We ran DFT-PBEsol on K₂TiTeO₆ (Fm3̄m, No. 225) and found that its longitudinal sound velocity vl (polycrystalline) is 8.146 km s⁻¹, its S-wave velocity of the polycrystalline material is 4.915 km s⁻¹ and its θD from elastic constants is 707.6 K.
When VCo₃Al₂ (P4/mmm, No. 123) (in the unit cell of VCo₃Ga₂) is calculated with DFT-PBEsol, the frequency of the lowest Γ-point optical mode (negative values denote imaginary frequencies) is 138.5 cm-1.
When Cs₃P₂I₉ (P3̄m1, No. 164) is calculated with r2SCAN+rVV10, the calculated Eg is 1.26 eV.
We ran DFT-PBEsol on CsCuC₂ (P4₂/mmc, No. 131) (+0.75% strain applied along the [110] axis) and found that its mean atomic volume is 27.2 Å^3/atom.
When electrons in Cu2C3N3H3I2 (Cmc21) is calculated with HSE06 + SOC, the Seebeck coefficient S at T = 600 K and doping concentration 1e+18 cm⁻³ is -726 μV/K, the Seebeck coefficient S at T = 600 K and doping concentration 1e+19 cm⁻³ is -527 μV/K, the Seebeck coefficient S at T = 600 K and doping concentration 1e+20 cm⁻³ is -330 μV/K and the Seebeck coefficient S at T = 600 K and doping concentration 1e+21 cm⁻³ is -138 μV/K.
When Zr3S2Se2Te2 (P-3m1) (+2% biaxial strain in the (0001) plane, other dimensions held) is calculated with HSEsol, the calculated Eg is 0.33 eV.
When Co₆NiRh (P6̄m2, No. 187) is calculated with DFT (r2SCAN), the Ni atomic magnetic moment μ(Ni) is 0.76 μB and the Rh atomic magnetic moment μ(Rh) is 0.72 μB.
We ran hybrid DFT (HSE06) on Mn(C₄H₄N₂)₂(SeCN)₂ (C2/m, No. 12) and found that its calculated Eg is 2.50 eV.
We ran DFT (r2SCAN) on K5NpO5 (C2) and found that its density of states effective mass for electrons is 1.2 m_0, its effective density of states in the conduction band at 300 K is 3.1e+19 cm⁻³, its ΔE to next CB (same spin) is 0.53 eV, its hole effective mass is 9.9 m_0, its hole density-of-states effective mass is 14 m_0 and its Nv at 300 K is 1.4e+21 cm⁻³.
We ran evGW0@PBEsol on Hg₂Be₄S₃Se₃ (P3m1, No. 156) and found that its calculated Eg is 2.00 eV.
When NbMn₂NiP₂ (Pmc2₁, No. 26) is calculated with DFT (r2SCAN), the calculated Eg is 0.00 eV.
We ran DFT (r2SCAN) on ErIr2Si2 (I4/mmm) and found that its optical absorption per unit volume of a small spherical particle in water between 400 and 700 nm is 18 μm²/μm³ and its optical absorption per unit volume of a small spherical particle in water between 700 and 1350 nm is 5.3 μm²/μm³.
We ran r2SCAN + SOC on BaAgAuSe₂ (Cmme, No. 67) (remark: The undoped crystal's own electrons and holes change the coefficient by 10 μV/K or more up to 10¹⁸ per cm³ at 900 K, and the second set's often at heavier doping and lower temperature too. Those values hang on the gap, and on giving electrons and holes the same relaxation time. r2SCAN usually makes a gap too narrow. HSE06 gives these bands a gap of 1.26 eV) and found that its intrinsic Seebeck coefficient at 600 K with DOS scattering is 436 μV/K and its intrinsic Seebeck coefficient at 900 K with DOS scattering is 310 μV/K.
We ran BLYP on a Bi_Cu center (site 1 of 2) in β-Cu₃V₂O₈ (site fraction 1/6) (remark: not the ground state; doubtful: the moment doesn't fit the electron count, so bands are partly filled on this k-mesh) and found that its total spin moment per cell is 0.978 μB and its max. atomic spin moment ms is 0.451 μB.
We ran DFT (r2SCAN) on BaCaCu₂Ga₂ (P3̄m1, No. 164) and found that its barium 5p occupation number per atom is 6.0, its EF-referenced center of mass of the occupied Ba 5p partial DOS is -13.80 eV, its copper 3d occupation number per atom is 9.8, its EF-referenced center of mass of the occupied Cu 3d partial DOS is -2.90 eV, its gallium 4s occupation number per atom is 1.6 and its EF-referenced center of mass of the occupied Ga 4s partial DOS is -6.03 eV.
When YTiNi (Pnma, No. 62) (in the unit cell of ScTiNi) is calculated with DFT-PBEsol, the density of states within about 0.4 eV of the Fermi energy is 0.894 states/eV per atom, the Hill-averaged shear modulus GH is 33.44 GPa, the E_Hill is 93.28 GPa, the Hill-averaged Poisson ratio is 0.395, the longitudinal sound velocity vl (polycrystalline) is 5.379 km s⁻¹ and the S-wave velocity of the polycrystalline material is 2.245 km s⁻¹.
We ran hybrid DFT (HSE06) on Ag₃P₂O₇ (Imma, No. 74) and found that its calculated direct gap Eg^dir is 1.27 eV and its calculated band gap with SOC is 1.27 eV.
We ran r2SCAN+rVV10 on cubic PbSe (110) deposited on cubic Sc₄C₃ (110) and found that its minimum atom–atom distance between film and substrate is 2.26 Å.
We ran DFT (r2SCAN) on ScHfZn4 (F-43m) and found that its magnetic polarization J is 0.21 T and its DOS spin polarization at EF is 38 %.
We ran DFT (r2SCAN) on SrTa₂O₃(PO₄)₂ (R3̄m, No. 166) and found that its absolute value of eQV_zz/h at the tantalum nucleus is 670 MHz, its highest zero-field quadrupole resonance frequency of the Ta nuclei is 144 MHz, its EFG Vzz (P) is -4.12 ×10²¹ V/m² and its EFG asymmetry parameter η at the P site is 0.00.
We ran hybrid DFT (HSE06) on the Te 3d5/2 core level of Cu₂CdSnTe₄ (I4̄2m, No. 121) and found that its core-level binding energy referenced to the VBM is 569.55 eV.
We ran r2SCAN + SOC on holes in Ac₂O₃ (P3̄m1, No. 164) and found that its Seebeck coefficient S at T = 600 K and doping concentration 1e+18 cm⁻³ is 813 μV/K, its Seebeck coefficient S at T = 600 K and doping concentration 1e+19 cm⁻³ is 614 μV/K, its Seebeck coefficient S at T = 600 K and doping concentration 1e+20 cm⁻³ is 416 μV/K and its Seebeck coefficient S at T = 600 K and doping concentration 1e+21 cm⁻³ is 220 μV/K.
When CoIn6O12 (R-3) is calculated with DFT (r2SCAN), the theoretical density is 6.94 g/cm³, the energy above the lowest-energy combination of other phases is 137 meV per atom and the cohesion energy is 4.30 eV per atom.
We ran r2SCAN shifted to the HSE06 gap on BaGa2Sb2O7 (R32) and found that its absorption threshold for vertical transitions at α = 1 μm⁻¹ is 4.65 eV, its calculated offset of the absorption onset above the band gap is 0.27 eV, its absorption threshold for vertical transitions at α = 10 μm⁻¹ is 4.66 eV, its direct-transition absorption coefficient α(589 nm) is 0.00 per μm and its ideal solar cell efficiency for a 0.5 μm thick absorber with direct absorption only is 0.0 %.
We ran r2SCAN with HSE06 band edges on a V_O center in orthorhombic CaZrO₃ (4c (0.46, 0.25, 0.61)) (remark: further charges may be stable) and found that its ZPL energy for hole capture by the +1 charge state is 3.69 eV, its mean phonon energy ħω for hole capture at q = +1 is 54 meV and its emission maximum assuming radiative hole capture by a center of charge +1 is 2.57 eV.
When BaCaTiF7 (P21/c) is calculated with r2SCAN+U, the elastic shear modulus is 22 GPa and the Young's modulus is 59 GPa.
We ran hybrid DFT (HSE06) on Ag₂HPO₄ (P3₁12, No. 151) and found that its high-frequency dielectric constant is 3.25, its refractive index n is 1.80, its birefringence Δn is 0.004, its sub-bandgap reflectance is 0.082 and its electronic part of the polarisability (αel) is 10.2 Å³ per formula unit. Experimentally, Ag2HPO4 (phase not stated) has a refractive index of 1.7983 (at 589 nm, along c, 298 K).
We ran HSE06+D3(BJ) on 1T-HfTe₂ (P3̄m1, No. 164) (+2.25% [11̄00]/[112̄0] shear strain) (remark: doubtful: the k-mesh, or the interpolation on it, may be too coarse) and found that its density of states within about 0.2 eV of the Fermi energy is 0.094 states/eV per atom.
When LiNbO3-type ZnSnO₃ is calculated with DFT-PBEsol, the mh* (harmonic average over directions) is 2.191 m_0, the Hill-averaged shear modulus GH is 77.97 GPa, the E_Hill is 205.2 GPa, the elastic stiffness coefficient c11 is 317.1 GPa, the elastic stiffness coefficient c12 is 151.9 GPa and the elastic stiffness coefficient c13 is 124.4 GPa.
We ran MACE-MPA-0 (machine-learned potential) on Sr₄TiRuO₈ (Cmmm, No. 65) and found that its mean atomic volume is 14.1 Å^3/atom.
When LiTbGe (P6̄2m, No. 189) is calculated with DFT (r2SCAN), the bulk modulus B is 64 GPa.
We ran HSE12s on a (101̄0)-oriented CuPtF₆ surface (R3̄, No. 148) (7.2 Å thick) and found that its max. atomic spin moment ms is 1.244 μB.